* Y5S7 (space group C2/m): r²SCAN lowest plasma energy ħω_p over all polarisations 0.95 eV, total solar absorptance of a smooth, flat surface 77 %, localized surface plasmon resonance quality factor −ε1/ε2 at 633 nm 0.00, optical reflectivity at a wavelength of 633 nm 13 %, T_vis (daylight, 10 nm thick film) 89 %, polarization-dependent reflectance difference (633 nm) 7 points